First-principles data

## orthorhombic lanthanum scandium oxide [Pnma, no. 62]
CHGNet 0.3.0 (machine-learned potential) results
volume of the conventional unit cell (Z = 4): 271.8 Å³